Computed values

Within PET-OMAD-S (machine-learned potential), YSc2In2N5 (space group I4mm) is found to have a unit-cell volume (20 atoms) of 248.3 Å³. Rb3WS4 (space group I-43m) was studied in HSE06, where its unit cell volume equals 526.4 Å³ and its number of atoms in the cell equals 16. Within r2SCAN, CoZnGa (space group Pmmm) is found to have a conventional cell volume of 44.10 Å³ and a number of formula units Z of 1. CaRhSiN (space group P4/nmm) was studied in r2SCAN, where its unit cell volume equals 125.0 Å³ and its number of formula units Z equals 2. Within rev-vdW-DF2, V4SeS3Te4 (space group Cm) is found to have a unit cell volume of 508.9 Å³ and a number of formula units Z of 2. Ca2PtAu (space group Amm2) was studied in r2SCAN, where its unit-cell volume equals 191.0 Å³ and its number of atoms in the cell equals 8. CaFeVO4 (space group P2_1/c) was studied in r²SCAN+U, where its volume of the conventional unit cell (Z = 4) equals 297.9 Å³ and its volume per atom equals 10.64 Å³. TiPtSi (space group P6_3mc) was studied in PBEsol, where its unit cell volume equals 90.07 Å³ and its number of atoms in the cell equals 6.